DFT results

| Compound | Space group | Case | Functional | Result |
|---|---|---|---|---|
| Cs2Na3LiAsP | Pm, no. 6 | - | PET-OMat-S (machine-learned potential) | lowest zone-centre optic mode frequency (negative when imaginary) 34.84 cm^-1 |
| NbRh2Hg | I4/mmm, no. 139 | -1% (001) biaxial strain | r2SCAN meta-GGA | lowest zone-centre optic mode frequency (negative when imaginary) 95.87 cm^-1 |
| wurtzite InP | P63mc | +4.5% shear strain between [11-20] and [0001] | vdW-DF-cx | lowest zone-centre optic mode frequency (negative when imaginary) 44.33 cm^-1 |
| half-Heusler ZrNiGe | F-43m | +1.5% biaxial strain in the (001) plane | PET-OMat-S (machine-learned potential) | lowest zone-centre optic mode frequency (negative when imaginary) 197.7 cm^-1; direction-averaged lattice contribution to the thermal conductivity at room temperature 15.53 W/m-K; lattice thermal conductivity perpendicular to the c axis at room temperature 15.07 W/m-K; lattice thermal conductivity κL along c at room temperature 16.46 W/m-K; mean phonon thermal conductivity κph at room temperature, excluding phonon-isotope scattering 17.66 W/m-K |
| Rb2CaMgF6 | Fm-3m, no. 225 | P = 1.5 GPa | SevenNet-0+D3(BJ) (machine-learned potential) | lowest zone-centre optic mode frequency (negative when imaginary) 72.22 cm^-1 |
| ZrPdSn | F-43m, no. 216 | - | DFT (PBEsol) | lowest zone-centre optic mode frequency (negative when imaginary) 176.7 cm^-1 |
| AlB2 | P6/mmm, no. 191 | +0.5% [0001] uniaxial strain | DFT (PBEsol) | lowest zone-centre optic mode frequency (negative when imaginary) 295.2 cm^-1 |
| InAlP2 | P3m1 | - | DFT (PBEsol) | lowest zone-centre optic mode frequency (negative when imaginary) 71.92 cm^-1; direction-averaged lattice contribution to the thermal conductivity at room temperature 36.82 W/m-K; lattice thermal conductivity perpendicular to the c axis at room temperature 41.55 W/m-K; lattice thermal conductivity κL along c at room temperature 27.38 W/m-K; mean phonon thermal conductivity κph at room temperature, excluding phonon-isotope scattering 36.94 W/m-K |
| TlSbF6 | R-3m, no. 166 | - | r2SCAN meta-GGA | lowest zone-centre optic mode frequency (negative when imaginary) -46.22 cm^-1; mean high-frequency relative permittivity 2.368; zero-frequency electronic refractive index (directional average) 1.539; birefringence (ne − no) 0.022 |
| Ti6As | P-31m, no. 162 | - | r2SCAN meta-GGA | lowest zone-centre optic mode frequency (negative when imaginary) 26.08 cm^-1 |
| RbBrF2 | R-3m, no. 166 | - | DFT (PBEsol) | lowest zone-centre optic mode frequency (negative when imaginary) 65.65 cm^-1; mean high-frequency relative permittivity 2.174; zero-frequency electronic refractive index (directional average) 1.475; birefringence (ne − no) 0.203 |
| MgBiSbF12 | P1, no. 1 | -1.5% (001) biaxial strain | PET-OMat-S+D3(BJ) (machine-learned potential) | lowest zone-centre optic mode frequency (negative when imaginary) 67.07 cm^-1 |
| Sc5Co4Ni | P4/mmm, no. 123 | +2.4% uniaxial deformation along [100], cell otherwise fixed | SevenNet-l3i5 (machine-learned potential) | lowest zone-centre optic mode frequency (negative when imaginary) 43.44 cm^-1 |
| CsNa2LaCl6 | R3, no. 146 | - | r2SCAN meta-GGA | lowest zone-centre optic mode frequency (negative when imaginary) 41.68 cm^-1; mean high-frequency relative permittivity 2.567; zero-frequency electronic refractive index (directional average) 1.602; birefringence (ne − no) -0.014 |
| Zn2OCl2 | P-3m1, no. 164 | - | HSE06+D3 | lowest zone-centre optic mode frequency (negative when imaginary) -63.88 cm^-1 |
| BeCdSn2P4 | I-4, no. 82 | - | r2SCAN meta-GGA | lowest zone-centre optic mode frequency (negative when imaginary) 81.65 cm^-1; direction-averaged lattice contribution to the thermal conductivity at room temperature 18.14 W/m-K; lattice thermal conductivity perpendicular to the c axis at room temperature 18.62 W/m-K; lattice thermal conductivity κL along c at room temperature 17.18 W/m-K; mean phonon thermal conductivity κph at room temperature, excluding phonon-isotope scattering 19.50 W/m-K |